Simulation summary

* SnPbS3 (Pnma, orthorhombic): r²SCAN energy released on O2 uptake 4.08 eV per molecule, first-step O2 uptake by mass 22.7 %
* CuCoMn2Sb2 (P-4m2, tetragonal): r²SCAN ΔHf -0.17 eV/atom
* zincblende SiGe, +1% equibiaxial strain in (001): BLYP (remark: doubtful) me* 0.03 mₑ
* Mn2Fe2Ge (P4/nmm): r²SCAN volume per atom 13.2 Å3/atom